rVV10 gives rhombohedral thallium tin trichloride (space group #148) a formation energy of -1.2 eV per atom.

RPA@r2SCAN predicts that trigonal Pb2SeTe (space group #156) has a formation energy of -0.3 eV per atom.

PBEsol + SOC gives orthorhombic Ti3W (space group #63) a plasma energy of 3.6 eV, a root mean square Fermi speed of 0.23 ×10⁶ m/s, a states of both spins at Fermi level of 1.59 per eV per atom, an electron phonon coupling lambda of 1.50, a transport electron phonon coupling of 1.39 and a phonon energy below which half of the transport coupling lies of 13 meV.

DFT (r2SCAN) predicts that monoclinic Sr2VO3(PO4) (space group #8) has a gap slope with pressure of 23.8 meV/GPa, a computed gap slope with log volume of -1.64 eV, a computed least direct gap slope with log volume of -1.57 eV and a hydrostatic bulk modulus of 68.8 GPa.

hybrid DFT (HSE06) gives trigonal LiCuCdF6 (space group #163) a computed least direct gap of 3.80 eV.

r2SCAN+rVV10 gives WO3 (001) covered by LiZn (111) (remark: this method failed a lab check: work of separation) a work of separation of 1.74 J/m².

DFT (r2SCAN) gives rhombohedral barium hexafluoroplumbate (space group #166) an electron mass (in the ab plane) of 0.82 m_e and an electron mass (along c) of 0.67 m_e.

DFT (r2SCAN) predicts that tetragonal HfNi9Zn2 (space group #123) has a plasma frequency of 3.46 eV, a rms Fermi velocity of 2.97 ×10⁵ m/s, a resistivity times mean free path of 14.9 ×10⁻¹⁶ Ω m², a lowest plasma frequency of 2.45 eV, a highest plasma frequency of 3.87 eV and a resistivity times mean free path along best axis of 11.6 ×10⁻¹⁶ Ω m².

DFT (r2SCAN) gives h-yttrium indium oxide a shear modulus of 64.4 GPa, a Young's modulus of 170 GPa, a Poisson ratio of 0.32, a density of 5.97 g/cm³, a hydrostatic bulk modulus of 158 GPa and a universal anisotropy index of 0.10.

r2SCAN + SOC gives negative charge carriers (e⁻) in monoclinic titanium niobium oxide (space group #8) a Seebeck coefficient at 600 K (doping 1e+18 per cm³) of -588 μV/K, a Seebeck coefficient at 600 K (doping 1e+19 per cm³) of -390 μV/K, a Seebeck coefficient at 600 K (doping 1e+20 per cm³) of -198 μV/K and a Seebeck coefficient at 600 K (doping 1e+21 per cm³) of -32 μV/K.

r2SCAN+rVV10 predicts that Pt2TeSe (space group R3m) has a mean Bader charge (Pt) of -0.21 e, a mean Bader charge (Te) of 0.46 e and a mean Bader charge (Se) of -0.04 e.

DFT (LDA) predicts that trigonal W3TiC2Ge2 (space group #156) has a density of states within about 0.2 eV of the Fermi level of 0.370 states/eV per atom.

r2SCAN + SOC gives electrons in SbO2 (space group Pna21) a Seebeck coefficient at 900 K (doping 1e+18 per cm³) of -657 μV/K, a Seebeck coefficient at 900 K (doping 1e+19 per cm³) of -459 μV/K, a Seebeck coefficient at 900 K (doping 1e+20 per cm³) of -264 μV/K and a Seebeck coefficient at 900 K (doping 1e+21 per cm³) of -92 μV/K.

r2SCAN with HSE06 band edges predicts that a palladium vacancy defect in half-Heusler yttrium palladium bismuthide (at the chemical potential limit most favorable to the defect) has a formation energy with Fermi level in mid gap of 0.46 eV.

r2SCAN + SOC gives negative charge carriers (e⁻) in tetragonal Y2Hf2O5S2 (space group #139) a highest power factor over relaxation time (300 K) of 5.0 ×10¹⁰ W/(m K² s), a highest power factor over relaxation time (600 K) of 15 ×10¹⁰ W/(m K² s) and a highest power factor over relaxation time (900 K) of 27 ×10¹⁰ W/(m K² s).

HISS gives orthorhombic Fe3RuCo2Ni2 (space group #42) a magnetic moment of 2.0 μB per atom.